{"formula": "Ga6RuY2", "sg": "P-3m1", "case": "Ru-99 Mossbauer data", "xc": "r2SCAN", "Ru isomer shift relative to Ru metal [mm/s]": -0.46, "signed quadrupole coupling constant (QCC) of Ru [mm/s]": -0.46, "electric field gradient Vzz at Ru [×10²¹ V/m²]": -5.96, "asymmetry parameter η of the Ru EFG tensor": 0.00}
{"formula": "Ge2LaNbRu", "sg": "I-4m2", "case": "Ru-99 Mossbauer data", "xc": "r2SCAN", "Ru isomer shift relative to Ru metal [mm/s]": -0.43, "signed quadrupole coupling constant (QCC) of Ru [mm/s]": 0.52, "electric field gradient Vzz at Ru [×10²¹ V/m²]": 6.68, "asymmetry parameter η of the Ru EFG tensor": 0.00}